According to r2SCAN, Ca1 La1 N1 S1 (space group No. 160) (T/K = 300) has a lattice thermal conductivity κ_L of 5.2 W/(m K), a lattice thermal conductivity κ_l in the absence of isotopic disorder of 5.2 W/(m K), a lattice thermal conductivity of a polycrystal with 100 nm grains of 3.7 W/(m K), a thermal diffusivity of the lattice of 2.9 mm²/s, a C_V/V of 1.80 MJ/(m³ K) and a heat-capacity-weighted phonon–phonon linewidth in per cent of frequency of 2.2.
According to r2SCAN, Al2 Au1 Sc3 (space group No. 123) has a σ_abs/V for a small spherical nanoparticle in water at λ = 400–700 nm of 18 μm²/μm³ and a σ_abs/V for a small spherical nanoparticle in water at λ = 700–1350 nm of 4.8 μm²/μm³.
At the r²SCAN+rVV10 level, C22H22CoN8O6S2 (space group No. 2) shows an energy above the convex hull of 222 meV per atom, an E_coh of 4.95 eV/atom and a density ρ of 1.66 g/cm^3.
At the r2SCAN level, the Ca1 Cu2 Si2(103) surface (space group No. 139) (Cu termination above Si) shows a work function φ of 3.90 eV.
At the r²SCAN+U level, Ba3CrSn2O9 (space group C2/m) shows a ∂E_g/∂p of 3.4 meV/GPa, a calculated volume deformation potential of the band gap a_V of -0.55 eV, a calculated volume deformation potential of the minimum direct band gap of -0.59 eV, a logarithmic derivative of the magnetic moment with respect to volume of 0.59 and a K of 162 GPa.
According to PBEsol, Pb1 Si2 (space group No. 10) (lattice parameters set to SnSi2 values) has a density of states within about 0.4 eV of the Fermi energy of 0.197 states/eV per atom.
At the a learned potential, Reuss's bound at 300 K, on a structure that the potential relaxed and DFT didn't level, Lu3Au3Sb4 (space group I-43d) shows a Reuss bulk modulus at 300 K from a machine-learning interatomic potential of 95.8 GPa.
According to r2SCAN, Ca2 Mg1 Zn2 (space group No. 71) has a σ_abs/V for a small spherical nanoparticle in water at λ = 400–700 nm of 33 μm²/μm³ and a σ_abs/V for a small spherical nanoparticle in water at λ = 700–1350 nm of 3.4 μm²/μm³.
According to r2SCAN, Ca2 Ce1 N4 Th1 (space group No. 10) has an energy above the convex hull of 12 meV per atom, an E_coh of 5.72 eV/atom, a density ρ of 6.48 g/cm^3 and a ΔE_f with SOC of -1.574 eV/atom.
At the r2SCAN level, NiAs-type TiS (T/K = 600) shows a phonon frequency below which 50% of the heat is carried for a grain size of 100 nm of 136 cm⁻¹ and a phonon frequency below which 90% of the heat is carried for a grain size of 100 nm of 230 cm⁻¹.
At the LDA level, the Sb_Pb defect in scrutinyite (PbO2) (1 out of 8) shows a substitution energy E_sub of -2.61 eV.
At the r2SCAN level, HfRhAs (space group Pnma) shows a 5d-projected electron count per Hf site in the occupied bands of 3.1, a mean energy of the filled hafnium 5d states measured from the Fermi level of -3.13 eV, a 4d-projected electron count per Rh site in the occupied bands of 8.3, a mean energy of the filled rhodium 4d states measured from the Fermi level of -3.02 eV, a 4s-projected electron count per As site in the occupied bands of 1.4 and a mean energy of the filled arsenic 4s states measured from the Fermi level of -12.75 eV.
At the r²SCAN+rVV10 shifted to the HSE06 gap level, Br6 Cd1 Cs1 Y1 (space group No. 149) shows a RI at 589 nm (polarization ⊥ c) of 1.80 and a c-axis refractive index at 589 nm of 1.78.
According to PBEsol+DMFT, P1 Se1 V1 (space group No. 71) has a largest long-lived d-shell local moment in the paramagnetic state of 0.421 μB, a largest instantaneous d-shell magnetic moment of 1.857 μB and a quasi-particle mass in units of the bare band mass of 1.372.
At the r2SCAN level, LiLaO2 (space group P21/c) (at 300 K) shows a lattice thermal conductivity κ_L of 2.6 W/(m K), a lattice thermal conductivity κ_l in the absence of isotopic disorder of 2.7 W/(m K), a lattice thermal conductivity of a polycrystal with 100 nm grains of 2.1 W/(m K), a thermal diffusivity of the lattice of 1.0 mm²/s, a C_V/V of 2.60 MJ/(m³ K) and a heat-capacity-weighted phonon–phonon linewidth in per cent of frequency of 6.5.
At the r2SCAN level, In2 Mg3 Sr1 (space group No. 12) shows an elastic constant C11 of 50.9 GPa, an elastic constant C12 of 29.5 GPa, an elastic constant C13 of 27.1 GPa, an elastic constant C22 of 62.9 GPa, an elastic constant C23 of 23.7 GPa and an elastic constant C33 of 57.4 GPa.